{"compound": "Y3ONSe2", "space_group": "C2/m", "system": "at 300 K", "method": "r²SCAN", "phonon thermal conductivity along the a axis [W/(m K)]": 3.7, "κL along b [W/(m K)]": 6.7, "phonon thermal conductivity parallel to c [W/(m K)]": 3.6}
{"compound": "La2Ni4PdAs3", "space_group": "P-4m2", "method": "r²SCAN", "EFG tensor eigenvalue Vzz for La [×10²¹ V/m²]": 0.29, "La-site field-gradient asymmetry parameter": 0.58, "La quadrupolar coupling constant CQ (absolute value) [MHz]": 1.44, "highest pure quadrupole resonance frequency of lanthanum [MHz]": 0.297}